compound	symmetry	theory	N(EF) [per eV per atom]
Y2PdPt9	P4/mmm	r²SCAN	0.99
lanthanum platinum arsenide (La2Pt8As)	Amm2	r²SCAN	0.41
yttrium silver germanide (Y2AgGe)	Amm2	r²SCAN	0.45
magnesium nickel arsenide (Mg3Ni7As4)	C2/m	r²SCAN	0.54
yttrium zinc silicide (Y2ZnSi3)	Imm2	r²SCAN	0.18
intermetallic Ca3Rh2Ga4	C2/m	r²SCAN	0.39
W2Mo9	C2/m	r²SCAN	0.52
intermetallic Mg3Ga13	Amm2	r²SCAN	0.38